First-principles data

CdAlSbSe (R3m) by HSE06 hybrid DFT (remark: without LO-TO splitting) => ω$_{max}$(Γ) 343 cm^-1